Simulation summary

Mg5Ga4Sn (P4/mmm) | r²SCAN | imaginary dielectric function ε2 (interband only) at 0.5 eV: 58 | imaginary dielectric function ε2 (interband only) at 0.75 eV: 25 | imaginary dielectric function ε2 (interband only) at 1 eV: 42 | imaginary dielectric function ε2 (interband only) at 1.25 eV: 14 | imaginary dielectric function ε2 (interband only) at 1.5 eV: 7.0 | imaginary dielectric function ε2 (interband only) at 2 eV: 15
Cs₂I₆K₃Tl (C2/m, #12) | r2SCAN+rVV10 | ΔE_hull: 30 meV atom⁻¹ | E_coh: 2.82 eV/atom | D_calc: 3.96 g/cc | E_form (SOC): -1.512 eV/atom
3R-CCl₂Lu₂ | r2SCAN+rVV10 | in-plane (ab) electron effective mass: 0.34 m0
Cl₃Cs₈FI₄ (R3̄m, #166) | r2SCAN+rVV10 | mean atomic volume: 46 A^3/atom